Formula	Space group	Method	Remark	Result
Ba3LaTiV3O12	R-3m	r2SCAN	the magnetic order is undecided	magnetic moment 4.0 μB/formula unit
palladium chloride (PdCl₃)	#5	r²SCAN+rVV10	-	total magnetic moment 0.00 μB/formula unit
rubidium scandium molybdenum oxide (RbScMo₂O₈)	#164	r2SCAN	-	total magnetic moment per formula unit 0.00 μB
iron arsenide (Fe₂As)	#129	revPBE	in its own antiferromagnetic order	net magnetic moment 0.00 μB per formula unit